Formula; Space group; Method; Remark; Result
W7Ge3; P4/nmm; DFT-r2SCAN; -; unit cell volume (Z = 4) 617.6 Å³
RbCmS2; P6_3/mmc; r2SCAN+rVV10; -; unit cell volume (8 atoms) 225.0 Å³
SnAu2BaSe2S2; C2; PET-OMat-S (machine-learned potential); -; "unit cell volume 468.9 Å³; number of formula units Z 2"
Li5Au4O8F; C2/m; DFT-r2SCAN; -; "unit cell volume (Z = 2) 398.9 Å³; volume per atom 11.08 Å³"
CoYSi; P4/nmm; DFT-PBEsol; -; "unit cell volume (Z = 2) 101.1 Å³; volume per atom 16.84 Å³"
cadmoselite (cadmium(II) selenide); -; DFT-PBEsol; -; unit cell volume (Z = 2) 112.1 Å³
BiSb3O8; C2; PET-OMAD-S (machine-learned potential); -; unit cell volume (24 atoms) 309.5 Å³
trilithium nitride; Pm-3m; PET-MAD-S 1.6+D3(BJ) (machine-learned potential); -; unit cell volume (4 atoms) 56.48 Å³
Ba3P14; P-1; r2SCAN+rVV10; -; "unit cell volume 440.6 Å³; number of formula units Z 1"
Ge4Se2STe; Cmmm; SevenNet-l3i5 (machine-learned potential); -; "unit cell volume (16 atoms) 370.6 Å³; volume per atom 23.16 Å³"
B20 CoSi; P213; GFN1-xTB (tight binding); -; unit cell volume (8 atoms) 91.87 Å³
SmCsS2; P6_3/mmc; DFT-r2SCAN; -; "unit cell volume 243.7 Å³; number of formula units Z 2; volume per atom 30.46 Å³"
LiPd2Cd; Fm-3m; DFT-r2SCAN; -; unit cell volume (Z = 4) 247.2 Å³
gallium orthovanadate; C2/m; WC; -; "unit cell volume 274.9 Å³; number of atoms in the cell 24"
V6WSi; Pm-3; BEEF-vdW; -; unit cell volume (Z = 1) 109.5 Å³
Sn2S3Te; C2/m; rVV10; -; "unit cell volume 627.6 Å³; number of formula units Z 4"
MnRb2Br4; I4/mmm; MACE-MPA-0 (machine-learned potential); not the ground state; "unit cell volume (Z = 2) 507.9 Å³; volume per atom 36.28 Å³"
NiAs-type MoN; P63/mmc; vdW-DF-cx; -; unit cell volume (4 atoms) 39.76 Å³
Al2PAs; Pm; DFT-PBEsol; -; unit cell volume (12 atoms) 259.3 Å³
SnGe2Se2Te; Cmc2_1; DFT-r2SCAN; -; "unit cell volume (Z = 4) 684.5 Å³; volume per atom 28.52 Å³"
NaBeAs; P-6m2; DFT-PBEsol; -; "unit cell volume 56.71 Å³; number of formula units Z 1"
Cu4TiS4; I-42m; r2SCAN+rVV10; -; unit cell volume (Z = 2) 305.1 Å³
NaCsS; P4/nmm; DFT-r2SCAN; -; "unit cell volume 181.7 Å³; number of formula units Z 2; volume per atom 30.28 Å³"
antiperovskite GaFe3C; -; DFT-PBE; -; "unit cell volume (5 atoms) 54.07 Å³; volume per atom 10.81 Å³"